Crystal  Symmetry  Method  Remark  Result
NiPtPd8Bi2  C2/m  DFT-r2SCAN  -  cell volume V (24 atoms) 385.8 Å³
Ca2GeSiN4  C2  DFT-HSE06  -  cell volume V 227.5 Å³; number of formula units Z 2
Bi3SbAsSe2  P-1  PET-MAD-S 1.6 (machine-learned potential)  -  cell volume V 434.3 Å³; number of atoms in the cell 14
Li3BiMg2O6  C2/m  DFT-r2SCAN  -  cell volume V 238.6 Å³; number of atoms in the cell 24
Pt-Cd compound PtCd5  Cmmm  DFT-PBEsol  -  cell volume V (12 atoms) 225.1 Å³; volume per atom 18.76 Å³
Lu-Pd-Ga compound LuPdGa2  Cmcm  DFT-r2SCAN  -  cell volume V 281.9 Å³; number of atoms in the cell 16
BrCl5Cs2Pb2  Cm  PET-MAD-S 1.6 (machine-learned potential)  -  cell volume V 702.0 Å³; number of atoms in the cell 20
Br3ClCsCu2Tl  P1  DFT-PBEsol  -  cell volume V (Z = 1) 261.6 Å³
BNbC2  P3m1  DFT-PBEsol  -  cell volume V 80.05 Å³; number of formula units Z 2
sodium calcium uranium oxide (Na6Ca3U2O12)  C2  r2SCAN+rVV10  -  cell volume V (46 atoms) 642.2 Å³
AgCuGa4VZr  Pmm2  DFT-HSE06  doubtful: the cells may be in different spin or electronic states, so their differences needn't come from the stated change  cell volume V 128.1 Å³; number of atoms in the cell 8
InSb4Te7  P-3m1  r2SCAN+D3(BJ)  -  cell volume V (12 atoms) 384.5 Å³
Al2C  P63/mmc  DFT-PBEsol  -  cell volume V 78.34 Å³; number of formula units Z 2; volume per atom 13.06 Å³
scandium selenide (Sc2Se)  P63/mmc  DFT-PBEsol  -  cell volume V 131.5 Å³; number of formula units Z 2
AsAuS2  Pm  rev-vdW-DF2  -  cell volume V (4 atoms) 95.12 Å³
B5InN3P3  Amm2  rVV10  -  cell volume V (24 atoms) 382.7 Å³